Computed values

GGA-PBEsol gives AlCuHg₂S₄ (I4̄, tetragonal) a softest optical mode frequency at q = 0 (negative if unstable) of 37.05 cm⁻¹.